First-principles data

## ZnTe in F-43m
bond-order (force field) results
unit-cell volume (Z = 4): 219.1 Å³

## intermetallic CaBa3 in Fm-3m
LDA results
volume of the conventional unit cell: 794.3 Å³
number of formula units Z: 4

## zinc-blende ZnS in F-43m
r2SCAN+rVV10 results
unit cell volume (8 atoms): 154.7 Å³
volume per atom: 19.34 Å³

## Hg4TeSO8 in P2
r2SCAN+D3(BJ) results
unit cell volume (Z = 1): 249.8 Å³

## PbNiO3 in R3c
r2SCAN+U results
cell volume (hexagonal axes): 355.2 Å³
number of formula units Z: 6

## C6H2F4O2 in P21/c
rVV10 results
unit cell volume (Z = 2): 291.2 Å³

## Tl2SrCu2F7 in I4/mmm
r²SCAN results
unit cell volume (Z = 2): 363.4 Å³
volume per atom: 15.14 Å³

## intermetallic LaGa3 in C2/m
r²SCAN results
conventional cell volume (16 atoms): 344.7 Å³

## intermetallic MnCu5 in Cmmm
r²SCAN results
cell volume (Z = 2): 144.3 Å³

## Ag4Zr2Se3S3 in Cm
HSE06 results
volume of the unit cell: 572.2 Å³
number of formula units Z: 2

## intermetallic La3Bi7 in Cmmm
r2SCAN+rVV10 results
volume of the conventional unit cell (20 atoms): 629.8 Å³

## intermetallic Ba2Pd7 in R-3m
r²SCAN results
volume of the unit cell (hexagonal axes): 1083 Å³
number of formula units Z: 6

## MgLaCu in P4/nmm
r²SCAN results
unit-cell volume (Z = 2): 142.8 Å³
volume per atom: 23.81 Å³

## terbium silver selenide TbAgSe2 in I41md
rev-vdW-DF2 results
volume of the conventional unit cell (Z = 4): 393.4 Å³
volume per atom: 24.59 Å³

## Al4NSb3 in I-42m
HSE03+SOC results
unit-cell volume (16 atoms): 364.8 Å³
volume per atom: 22.80 Å³

## Re2O5F in P4/mmm
r²SCAN results
volume of the conventional unit cell: 108.3 Å³
number of atoms in the cell: 8

## K2NiF4-type Ca2GeO4
vdW-DF-cx results
cell volume V (14 atoms): 167.0 Å³

## lanthanum thallium nitride La7Tl3N2 in Cmmm
r²SCAN results
unit cell volume: 666.2 Å³
number of atoms in the cell: 24
volume per atom: 27.76 Å³

## Ba3Sr2Cl10 in R-3m
r2SCAN+rVV10 results
unit cell volume (hexagonal axes): 1375 Å³
number of formula units Z: 3

## magnesium gallium bismuth oxide Mg2GaBiO6 in R3
Hartree-Fock+SOC results
cell volume (hexagonal axes, 30 atoms): 317.7 Å³
volume per atom: 10.59 Å³

## LiAg3Mg2C4O12 in P1
PBEsol results
unit cell volume: 235.1 Å³
number of formula units Z: 1

## chalcopyrite AgGaTe2
r²SCAN results
unit cell volume: 490.6 Å³
number of formula units Z: 4
volume per atom: 30.66 Å³

## yttrium carbide Y2C in Cmcm
r2SCAN+SOC results
volume of the conventional unit cell: 283.0 Å³
number of formula units Z: 4

## HfPt7Si8 in Pm
r²SCAN results
unit cell volume: 248.4 Å³
number of atoms in the cell: 16